DFT results

Hf3ZrCN3 [Immm, #71] by GGA-PBEsol -> density of states within about 0.2 eV of the Fermi level 0.263 states/eV per atom, shear modulus (Hill average) 179.6 GPa, Young's modulus (Hill average) 441.4 GPa, Poisson's ratio (Hill average) 0.229, longitudinal speed of sound in a polycrystal 6.510 km/s, transverse speed of sound in a polycrystal 3.860 km/s
melt-quenched amorphous BaO-TiO2-TeO2 (molar ratio 31:10:59) by r2SCAN meta-GGA (remark: a learned potential made the glass) -> static dielectric constant 16.773
Cd3Al2Si3O12 [Ia-3d, #230] by HSE06 hybrid DFT -> computed least direct gap 5.07 eV, computed band gap with spin-orbit coupling 4.96 eV
CaMgP2Se6 [R3], electrons by HSE06 + spin-orbit coupling -> Seebeck coefficient at 900 K (doping 1e+18 per cm³) -690 μV/K, Seebeck coefficient at 900 K (doping 1e+19 per cm³) -491 μV/K, Seebeck coefficient at 900 K (doping 1e+20 per cm³) -293 μV/K, Seebeck coefficient at 900 K (doping 1e+21 per cm³) -101 μV/K
La2Ru3Ga5 [Ibam, #72] by r2SCAN meta-GGA -> states at the Fermi level 0.57 per eV per atom
Sr2Pd4ZnGe3 [P-4m2, #115] by r2SCAN meta-GGA -> electrons per atom (filled shells, Ge 4p) 3.2, band centre from the Fermi level (filled shells, Ge 4p) -2.94 eV
CoNbTe2 [P3m1, #156] by r2SCAN + spin-orbit coupling -> valence spin splitting 89 meV, conduction spin splitting 57 meV
Y8BTe3Se3 [R-3m, #166] by r2SCAN+rVV10 -> resistivity times mean free path along worst axis 50.8 ×10⁻¹⁶ Ω m²
Fe3CoN4 [P-43m, #215], biaxially strained by +1.5% in the (001) plane, cell otherwise fixed by OFR2 -> density of states within about 0.2 eV of the Fermi level 0.502 states/eV per atom, energy relative to the unstrained cell 7.544 meV/atom, mean in-plane stress, positive in tension 8.769 GPa
SrCaMgBi2 [Cmc2_1, #36] by r2SCAN+rVV10 -> hole mass (along c) 0.094 m_e, hole mass (along b) 0.54 m_e, hole mass (along a) 0.66 m_e
ScTaB4 [Immm] by r2SCAN meta-GGA -> elastic constant (C11) 637 GPa, elastic constant (C12) 57.9 GPa, elastic constant (C13) 127 GPa, elastic constant (C22) 652 GPa, elastic constant (C23) 116 GPa, elastic constant (C33) 460 GPa
C13H7CdNO5 [P-1, #2] by r2SCAN+rVV10 -> bulk over shear modulus 2.48, longitudinal sound speed 4.16 km/s, transverse sound speed 2.13 km/s, mean sound speed 2.39 km/s, Debye temperature 331 K, minimum lattice thermal conductivity 1.0 W/(m K)
BaAg2O4 [I41/a] by r2SCAN + spin-orbit coupling (remark: The undoped crystal's own electrons and holes change the coefficient by 10 μV/K or more up to 10¹⁹ per cm³ at 900 K, and the second set's often at heavier doping and lower temperature too. Those values hang on the gap, and on giving electrons and holes the same relaxation time. r2SCAN usually makes a gap too narrow; The holes are so heavy that they may hop rather than move in bands, which the calculation assumes) -> undoped conductivity over relaxation time (600 K) 5e-05 ×10¹⁸ per Ω m s, undoped conductivity over relaxation time (900 K) 0.0047 ×10¹⁸ per Ω m s
InGa2Al2P5 [C222] by GGA-PBEsol (remark: doubtful: it relaxed to a cell whose proportions differ from the given one's by over 8%) -> hole mass (harmonic mean over directions) 0.281 m_e, energy relative to the I-4m2 order -3.758 meV/atom
Ta4Ru5Sn [P4/mmm, #123] by r2SCAN meta-GGA (remark: elastically unstable) -> density 14.1 g/cm³
AuSbOS [P21] by r2SCAN shifted to the HSE06 gap -> refractive index at 589 nm (along b) 2.51, refractive index at 589 nm (nearly perpendicular to the ab plane) 2.67, refractive index at 589 nm (at 9° from a) 2.69
Ba3LaIrO6 [R-3c, #167], holes by HSE06 + spin-orbit coupling (remark: The holes are so heavy that they may hop rather than move in bands, which the calculation assumes) -> Seebeck coefficient at 300 K (doping 1e+18 per cm³) 751 μV/K, Seebeck coefficient at 300 K (doping 1e+19 per cm³) 553 μV/K, Seebeck coefficient at 300 K (doping 1e+20 per cm³) 354 μV/K, Seebeck coefficient at 300 K (doping 1e+21 per cm³) 148 μV/K
Mn2AlO6 [P-31m] by r2SCAN+U -> magnetisation 0.72 T, spin polarisation at Fermi level 100 %
P-3m1 Sb2Te(0001) on P6/mmm BaAg5(0001) by r2SCAN+rVV10 -> work of separation 0.996 J/m², shortest distance across 2.74 Å, contact potential 0.412 eV
LaAu3Sc4O12 [Im-3] by GW (G0W0@r2SCAN) -> computed least direct gap 3.93 eV, quasiparticle weight at valence top 0.76, quasiparticle weight at conduction bottom 0.78, computed band gap with spin-orbit coupling 3.77 eV, computed least direct gap with spin-orbit coupling 3.94 eV
BAl4Sb5 [I-4, #82] by MACE-MPA-0 (machine-learned potential) -> lowest optical phonon at the zone centre (negative if imaginary) 77.38 cm⁻¹
Sc3TiRu4 [R-3m, #166] by r2SCAN meta-GGA -> bulk modulus 169 GPa
Ag4SiO4 [P4_2/n, #86], N-for-O substitution, in equilibrium with the competing phases the host would decompose into by r2SCAN with HSE06 band edges (remark: further charges may be stable) -> formation energy with Fermi level in mid gap 4.50 eV
Sr3Ir2As4 [C2/m, #12] by r2SCAN meta-GGA -> elastic constant (C44) 17.7 GPa, elastic constant (C55) 33.4 GPa, elastic constant (C66) 41.1 GPa, elastic constant (C15) 19.1 GPa, elastic constant (C25) 10.8 GPa, elastic constant (C35) 0.3 GPa
Ag(O2)2F [C2/m, #12] by r2SCAN+rVV10 -> energy above hull 67 meV/atom, cohesive energy 2.94 eV/atom, density 3.82 g/cm³
LiPd5Tl2 [I4/mmm, #139] by r2SCAN meta-GGA -> states at the Fermi level 0.41 per eV per atom
PdPtNi2Si4 [Pm, #6] by OFR2 -> density of states within about 0.4 eV of the Fermi level 0.311 states/eV per atom
Cs3In3Sb2 [R-3m, #166] by GGA-PBEsol -> formation energy -0.2 eV per atom
WPd2Ag [P4/mmm, #123], neutral missing Pd atom, cell size N_atoms = 32 by HSE06 hybrid DFT -> density of states within about 0.4 eV of the Fermi level 0.422 states/eV per atom
Rh2PdAl3 [P4/mmm, #123] by r2SCAN meta-GGA -> unscreened plasma energy of free electrons 5.35 eV, least unscreened plasma energy over polarisations 4.52 eV, lowest plasmon 19.68 eV, plasmonic quality −ε1/ε2 at 633 nm 0.37, sunlight absorbed by an opaque piece 40 %, daylight through a 10 nm film 42 %
MnSi2B2O8 [P-3c1] by r2SCAN+U -> shear modulus 43 GPa, Young's modulus 117 GPa
SrNiSiN [P4/nmm, #129] by SevenNet-0 (machine-learned potential) (remark: doubtful: it relaxed to a cell whose proportions differ from the given one's by over 8%) -> shear modulus (Hill average) 33.02 GPa, Young's modulus (Hill average) 88.98 GPa, elastic constant C11 130.9 GPa, elastic constant C12 71.65 GPa, elastic constant C13 83.61 GPa, elastic constant C33 138.1 GPa